First-principles data

| crystal | space group | functional | result |
|---|---|---|---|
| Sc2FeCo5B2 | P4/mbm | r2SCAN | avg. Bader charge (Sc) 1.53 e; avg. Bader charge (Fe) 0.17 e; avg. Bader charge (Co) -0.41 e; avg. Bader charge (B) -0.61 e |
| Ca2MgZn9 | R-3m | r2SCAN | avg. Bader charge (Ca) 1.30 e; avg. Bader charge (Mg) 1.52 e; avg. Bader charge (Zn) -0.46 e |
| Ga₇Pd₅Ca | Imm2, orthorhombic | r2SCAN | avg. Bader charge (Ca) 1.42 e; avg. Bader charge (Pd) -0.66 e; avg. Bader charge (Ga) 0.27 e |
| InLiCsBr₃ | P2₁/m, monoclinic | r2SCAN+rVV10 | avg. Bader charge (Cs) 0.84 e; avg. Bader charge (Li) 0.90 e; avg. Bader charge (In) 0.70 e; avg. Bader charge (Br) -0.81 e |
| cubic trimagnesium diphosphide | - | r2SCAN | avg. Bader charge (Mg) 1.63 e; avg. Bader charge (P) -2.44 e |
| Hf₃AlN₂ | P6₃/mmc, hexagonal | r2SCAN | avg. Bader charge (Al) -0.84 e; avg. Bader charge (Hf) 1.59 e; avg. Bader charge (N) -1.97 e |
| Y₅Gd₃O₁₂ | P1, triclinic | r2SCAN | avg. Bader charge (Gd) 2.12 e; avg. Bader charge (Y) 2.21 e; avg. Bader charge (O) -1.45 e |
| Sn₄Rh₂Sr₃ | C2/m, monoclinic | r2SCAN | avg. Bader charge (Sr) 1.35 e; avg. Bader charge (Rh) -0.98 e; avg. Bader charge (Sn) -0.53 e |
| FrBiSe2 | R-3m | r2SCAN+rVV10 | avg. Bader charge (Fr) 0.77 e; avg. Bader charge (Bi) 1.19 e; avg. Bader charge (Se) -0.98 e |
| PtFe₄Zr | F4̄3m, cubic | r2SCAN | avg. Bader charge (Zr) 1.64 e; avg. Bader charge (Fe) -0.10 e; avg. Bader charge (Pt) -1.25 e |
| V10Ga6N | P-31m | r2SCAN | avg. Bader charge (V) 0.82 e; avg. Bader charge (Ga) -1.07 e; avg. Bader charge (N) -1.76 e |
| AgFeLa₂C | P4/mmm, tetragonal | r2SCAN | avg. Bader charge (La) 1.45 e; avg. Bader charge (Fe) 0.00 e; avg. Bader charge (Ag) -1.17 e; avg. Bader charge (C) -1.72 e |
| C₇H₁₀CuF₆NS₂ | C2/c, monoclinic | r2SCAN+rVV10 | avg. Bader charge (N) -1.27 e; avg. Bader charge (H) 0.04 e; avg. Bader charge (Cu) 0.74 e; avg. Bader charge (C) 0.61 e; avg. Bader charge (S) -0.03 e; avg. Bader charge (F) -0.68 e |
| GaBaSbO₅ | C2/c, monoclinic | r2SCAN | avg. Bader charge (Ba) 1.62 e; avg. Bader charge (Ga) 1.94 e; avg. Bader charge (Sb) 3.11 e; avg. Bader charge (O) -1.34 e |
| C₆H₆N₁₀O₈ | P1̄, triclinic | r2SCAN+rVV10 | avg. Bader charge (C) 0.82 e; avg. Bader charge (H) 0.50 e; avg. Bader charge (O) -0.50 e; avg. Bader charge (N) -0.39 e |
| NpPdI₆ | C2/m, monoclinic | r2SCAN+rVV10 | avg. Bader charge (Pd) 0.22 e; avg. Bader charge (Np) 1.86 e; avg. Bader charge (I) -0.35 e |
| ZnRh₄Ni₅ | C2/m, monoclinic | r2SCAN | avg. Bader charge (Ni) 0.14 e; avg. Bader charge (Rh) -0.28 e; avg. Bader charge (Zn) 0.42 e |
| MnAgP₂S₆ | C2, monoclinic | r2SCAN+rVV10 | avg. Bader charge (Ag) 0.50 e; avg. Bader charge (Mn) 1.31 e; avg. Bader charge (P) 1.32 e; avg. Bader charge (S) -0.74 e |
| ScCdNaF₆ | P4₂nm, tetragonal | r2SCAN | avg. Bader charge (Na) 0.91 e; avg. Bader charge (Cd) 1.53 e; avg. Bader charge (Sc) 2.26 e; avg. Bader charge (F) -0.78 e |
| CoCaP | P2₁3, cubic | r2SCAN | avg. Bader charge (Ca) 1.37 e; avg. Bader charge (Co) -0.35 e; avg. Bader charge (P) -1.02 e |
| InAu₅Ca₆ | Cmmm, orthorhombic | r2SCAN | avg. Bader charge (Ca) 1.38 e; avg. Bader charge (Au) -1.45 e; avg. Bader charge (In) -1.00 e |
| Mn₂LaSi₃ | Cmcm, orthorhombic | r2SCAN | avg. Bader charge (La) 1.40 e; avg. Bader charge (Mn) 0.09 e; avg. Bader charge (Si) -0.53 e |
| CePd6Cd | P4/mmm | r2SCAN | avg. Bader charge (Ce) 1.49 e; avg. Bader charge (Pd) -0.34 e; avg. Bader charge (Cd) 0.52 e |
| Y₇SiSe₅ | Cmcm, orthorhombic | r2SCAN | avg. Bader charge (Y) 1.54 e; avg. Bader charge (Si) -2.54 e; avg. Bader charge (Se) -1.65 e |
| Fe₅VTa₆ | Cmmm, orthorhombic | r2SCAN | avg. Bader charge (Ta) 0.65 e; avg. Bader charge (V) 0.24 e; avg. Bader charge (Fe) -0.83 e |
| Al₅Cu₅Ba₂ | Amm2, orthorhombic | r2SCAN | avg. Bader charge (Ba) 1.17 e; avg. Bader charge (Cu) -1.33 e; avg. Bader charge (Al) 0.86 e |
| Ac3Os2O10 | C2/m | r2SCAN | avg. Bader charge (Ac) 2.35 e; avg. Bader charge (Os) 2.31 e; avg. Bader charge (O) -1.17 e |
| Y2Ga4Al3 | Cmce | r2SCAN | avg. Bader charge (Y) 1.55 e; avg. Bader charge (Ga) -1.42 e; avg. Bader charge (Al) 0.85 e |
| CoC4O4·4H2O | C2/c | r2SCAN+U+rVV10 | avg. Bader charge (Co) 1.50 e; avg. Bader charge (H) 0.63 e; avg. Bader charge (C) 0.87 e; avg. Bader charge (O) -1.26 e |
| Bi(SeO3)Cl | P212121 | r2SCAN | avg. Bader charge (Bi) 2.00 e; avg. Bader charge (Se) 2.09 e; avg. Bader charge (Cl) -0.64 e; avg. Bader charge (O) -1.15 e |
| Cs₂SeOF₄ | Cmcm, orthorhombic | r2SCAN | avg. Bader charge (Cs) 0.93 e; avg. Bader charge (Se) 2.20 e; avg. Bader charge (O) -1.11 e; avg. Bader charge (F) -0.74 e |
| GaAu₈Cu₆ | R3̄, rhombohedral | r2SCAN | avg. Bader charge (Cu) 0.30 e; avg. Bader charge (Au) -0.28 e; avg. Bader charge (Ga) 0.43 e |